DFT results

TiNi<sub>2</sub>Cu (space group #119) was studied in HSE12s, where its mean density of states in a window of roughly ±0.2 eV centred on E<sub>F</sub> equals 0.270 states/eV per atom and its average Fermi velocity equals 5.790 10⁵ m/s.
Within r²SCAN+rVV10+SOC, SrCaPd<sub>2</sub>Al<sub>4</sub>Si<sub>2</sub> (space group #5) ((100) biaxial strain, ε = -2.4%) is found to have a mean density of states in a window of roughly ±0.2 eV centred on E<sub>F</sub> of 0.260 states/eV per atom.
Within MS-PBEl, AgSn (space group #63) is found to have a mean density of states in a window of roughly ±0.2 eV centred on E<sub>F</sub> of 0.361 states/eV per atom.
Ti<sub>2</sub>CoNiSi<sub>2</sub> (010) (space group #26) (slab thickness = 13.8 Å) was studied in PBEsol, where its mean density of states in a window of roughly ±0.2 eV centred on E<sub>F</sub> equals 0.824 states/eV per atom.
Au<sub>3</sub>CuIn (001) (space group #14) (slab thickness = 12.5 Å) was studied in PBEsol (remark: doubtful), where its mean density of states in a window of roughly ±0.2 eV centred on E<sub>F</sub> equals 0.295 states/eV per atom.
Y<sub>3</sub>GaSe<sub>2</sub> (space group #71) (at a pressure of 6 GPa) was studied in vdW-DF-C09, where its mean density of states in a window of roughly ±0.2 eV centred on E<sub>F</sub> equals 0.222 states/eV per atom.
BaPdSn<sub>2</sub> (space group #63) was studied in TM, where its mean density of states in a window of roughly ±0.2 eV centred on E<sub>F</sub> equals 0.541 states/eV per atom.
Within r²SCAN, Ca2IrZnC (space group P4/mmm) (at 20 GPa) is found to have a mean density of states in a window of roughly ±0.2 eV centred on E<sub>F</sub> of 0.419 states/eV per atom.
Within LDA, MnP-type PtGe (space group #62) ((100) biaxial strain, ε = -1.5%) is found to have a mean density of states in a window of roughly ±0.2 eV centred on E<sub>F</sub> of 0.247 states/eV per atom.
WReS3Te (space group P3m1) (+1.12% shear strain between [0001] and [1-100]) was studied in BEEF-vdW, where its mean density of states in a window of roughly ±0.2 eV centred on E<sub>F</sub> equals 0.385 states/eV per atom, its E<sub>strain</sub> equals 0.043 meV atom⁻¹ and its stress in shear equals 0.054 GPa.
Y<sub>3</sub>Ni<sub>2</sub>Ag<sub>3</sub> (space group #189) ((0001) biaxial strain, ε = -2%) was studied in PBEsol (remark: doubtful: the average over energy may be far from the value at the Fermi level itself, and can even change the other way), where its mean density of states in a window of roughly ±0.2 eV centred on E<sub>F</sub> equals 0.696 states/eV per atom.
Within PBEsol, ordered RhCd<sub>0.5</sub>Mg<sub>1.5</sub> (space group #65) is found to have a mean density of states in a window of roughly ±0.2 eV centred on E<sub>F</sub> of 0.434 states/eV per atom.